rVV10 gives ScSeCl (Pmmn) a lowest optical phonon at the zone centre (negative if imaginary) of 81.92 cm⁻¹. MACE-MPA-0 (machine-learned potential) gives Mn3B (I-42m) a lowest optical phonon at the zone centre (negative if imaginary) of -75.96 cm⁻¹. GGA-PBEsol gives PdAuZn (I4mm) a lowest optical phonon at the zone centre (negative if imaginary) of 97.47 cm⁻¹, a resistivity from phonons at 300 K (in the basal plane) of 5.355 μΩ cm, a resistivity from phonons at 300 K (along c) of 4.274 μΩ cm, an electron-phonon coupling constant λ of 0.203 and an electrons' mean free path at 300 K of 22.77 nm. GGA-PBEsol gives HfPb2 (Cmcm) a lowest optical phonon at the zone centre (negative if imaginary) of 39.96 cm⁻¹. BEEF-vdW gives CaYB4 (P6/mmm) a lowest optical phonon at the zone centre (negative if imaginary) of 179.3 cm⁻¹. MACE-MPA-0 (machine-learned potential) gives NbAu3 (P4/nmm) a lowest optical phonon at the zone centre (negative if imaginary) of 41.40 cm⁻¹. HSE predicts that La2Al2S (R-3m) has a lowest optical phonon at the zone centre (negative if imaginary) of 101.9 cm⁻¹. GGA-PBEsol predicts that LiSr2NS (P4/mmm) has a lowest optical phonon at the zone centre (negative if imaginary) of 21.98 cm⁻¹, an onset of strong absorption (10 per μm) of 2.135 eV, a reflectance at 589 nm of 24.27 %, a refractive index at 589 nm of 2.862, an extinction coefficient at 589 nm of 0.448 and a refractive index at 193 nm of 1.732. MACE-MPA-0 (machine-learned potential) predicts that Ir2PdGa3 (P4/mmm) (+3% shear strain between [100] and [001]) has a lowest optical phonon at the zone centre (negative if imaginary) of 33.72 cm⁻¹. DFT-LDA predicts that CaF2-type NiSi2 has a lowest optical phonon at the zone centre (negative if imaginary) of 321.1 cm⁻¹. GGA-PBEsol gives Mg2ScTaO6 (R3) (+0.75% biaxial strain in the (0001) plane) a lowest optical phonon at the zone centre (negative if imaginary) of 189.2 cm⁻¹, a mean electronic relative permittivity of 4.367, a long-wavelength refractive index (mean over directions) of 2.090 and a birefringence (extraordinary less ordinary index) of -0.039. GGA-PBEsol predicts that V2Ni (Fmmm) (-1% biaxial strain in the (010) plane) has a lowest optical phonon at the zone centre (negative if imaginary) of 140.3 cm⁻¹.